* monoclinic Au1 F6 P1 (No. 15): DFT (r2SCAN) (remark: doubtful: it relaxed to a cell whose proportions differ from the given one's by over 8%) formation energy -2.14 eV/atom
* orthorhombic In3 S8 Ti2 (No. 44): DFT (r2SCAN) bulk modulus 56 GPa
* tetragonal Cd1 Cl1 O15 Rb4 V5 (No. 75): DFT (r2SCAN) energy above hull 0.0 meV/atom, cohesive energy 5.20 eV/atom, density 3.51 g/cm³
* L12 TiAl3 (Pm-3m), at 600 K: DFT (r2SCAN) cubic forces at classical thermal displacements percent of harmonic 19, four phonon percent of heat carrying phonons scattering 24, tunnelling percent of conductivity 2
* Na4MgTeO6 (C2, #5), sodium-site holmium, 2b site (0, 0.16, 0.5): r2SCAN with HSE06 band edges (remark: further charges may be stable) zero phonon line (hole capture at charge 0) 3.38 eV, relaxation energy (hole capture at charge 0) 1.10 eV, mean phonon energy (hole capture at charge 0) 60 meV, lower bound on the Huang Rhys factor (hole capture at charge 0) 18.4, classical barrier to nonradiative capture (hole capture at charge 0) 1.17 eV, emission peak if radiative (hole capture at charge 0) 2.27 eV
* monoclinic Ag1 Ga1 O8 S2 (No. 12): DFT (r2SCAN) energy above hull 0.0 meV/atom, cohesive energy 4.29 eV/atom, density 4.15 g/cm³
* Li2SnSe3 (Cc), interstitial Se: DD-RSH-CAM transition level above valence band (+2/+1) 1.00 eV, transition level below conduction band (+2/+1) 1.88 eV, transition level above valence band (+1/0) 1.26 eV, transition level below conduction band (+1/0) 1.62 eV, transition level above valence band (0/-2) 2.69 eV, transition level below conduction band (0/-2) 0.19 eV
* rhombohedral Au1 Bi6 Pt1 (No. 148): r2SCAN+rVV10 electrons per atom (filled shells, Bi 6p) 3.1, band centre from the Fermi level (filled shells, Bi 6p) -2.92 eV
* CsGd2CuS4 (Cmcm): r2SCAN+rVV10 net magnetic moment 0.00 μB/atom
* tetragonal Cd2 Ga1 Na1 Te4 (No. 121): r2SCAN+rVV10 mean Bader charge (Na) 0.83 e, mean Bader charge (Cd) 0.61 e, mean Bader charge (Ga) 0.75 e, mean Bader charge (Te) -0.70 e
* CuFe(PO4)2 (P21/m): r2SCAN+U electron mass (along b) 0.41 m_e, electron mass (at 4° from [101]) 3.9 m_e
* rhombohedral I6 K2 O18 Pt1 (No. 148): r2SCAN with spin–orbit coupling valence spin splitting 0.00 meV, valence spin splitting coefficient α 0.00 eV Å, conduction spin splitting 0.00 meV, conduction spin splitting coefficient α 0.00 eV Å
* orthorhombic Co1 Fe6 Rh1 (No. 65): DFT (r2SCAN) site moments (Co) 1.95 μB, site moments (Rh) 0.93 μB
* Ti3PtC2 (P63/mmc), element: Pt, at: M: r2SCAN, harmonic lowest optical phonon at Γ (negative if imaginary) by r2SCAN 48 cm⁻¹, highest phonon at Γ without the LO shift by r2SCAN 667 cm⁻¹, lowest phonon among the waves that double the cell (negative if imaginary) by r2SCAN 28 cm⁻¹, most imaginary phonon (negative, or 0 if there is none) by r2SCAN 0 cm⁻¹, top of the phonon spectrum by r2SCAN 710 cm⁻¹, mean phonon frequency by r2SCAN 357 cm⁻¹
* orthorhombic N5 Si3 Y1 (No. 19), point defect N$_{i}$: r2SCAN with HSE06 band edges transition level above valence band (+1/0) 2.23 eV, transition level below conduction band (+1/0) 2.92 eV, transition level above valence band (0/-1) 2.42 eV, transition level below conduction band (0/-1) 2.73 eV, transition level above valence band (-1/-3) 2.98 eV, transition level below conduction band (-1/-3) 2.16 eV
* HfSb (Cmcm): DFT (r2SCAN) resistivity times mean free path along worst axis 31.3 ×10⁻¹⁶ Ω m²